First-principles data

r2SCAN predicts that Hf4 Ir4 Pt3 Sb7 Sc3 in R3m has a unit cell volume (hexagonal axes, Z = 3) of 1326 Å³. LDA gives Cu1 Ga2 Li1 Se4 in I4̄2m a unit cell volume of 342.7 Å³ and a number of atoms in the cell of 16. r2SCAN predicts that AuSi in P63/mmc has a cell volume V (4 atoms) of 71.72 Å³. MS0 gives TiIr2Sn in I4/mmm a cell volume (Z = 2) of 123.4 Å³. r2SCAN+rVV10 gives chalcopyrite ZnGeAs₂ a cell volume V (16 atoms) of 356.2 Å³. PET-OMat-S (machine-learned potential) gives Au1 Ca2 Cu1 Ga1 in Cm a volume of the unit cell (10 atoms) of 222.9 Å³. PET-OMAD-S (machine-learned potential) gives Hf2 Nb1 Sb1 in Ama2 a cell volume of 316.6 Å³ and a number of formula units Z of 4. r2SCAN gives Al4 La17 N33 V9 in F4̄3m a volume of the unit cell of 3838 Å³ and a number of atoms in the cell of 252. PBEsol gives Ni2 Sc3 Zr1 in P4/mmm a unit-cell volume of 106.0 Å³, a number of atoms in the cell of 6 and a volume per atom of 17.66 Å³. rMS-RPBEl gives Pt2NiCuAl2 in R3m a unit cell volume (hexagonal axes, Z = 3) of 291.5 Å³. r2SCAN predicts that Ag1 Cd2 Zr1 in P4/mmm has a unit cell volume of 81.73 Å³ and a number of atoms in the cell of 4. r2SCAN+U gives Ni4 O5 Zn1 in R3m a cell volume (hexagonal axes, 60 atoms) of 579.0 Å³.